Computed values

Task: estimate the r2SCAN result for Co3RuSb12 (space group R-3, no. 148).
Answer: density of states at the Fermi level with spin-orbit coupling 0.51 per eV per atom

Task: estimate the r2SCAN result for Ti13Sn3 (space group Amm2).
Answer: density of states at the Fermi level with spin-orbit coupling 0.67 per eV per atom

Task: estimate the r2SCAN result for NiPdPtIn (space group F-43m, no. 216).
Answer: density of states at the Fermi level with spin-orbit coupling 0.60 per eV per atom

Q: What does r2SCAN give for LiMgPd4Sn2 (space group R-3m)?
A: The density of states at the Fermi level with spin-orbit coupling is 0.35 per eV per atom.